Compound & Symmetry & Functional & Computed least direct gap [eV] \\
\hline
K2MnH5 & P4/mmm & DFT-HSE06 & 2.07 \\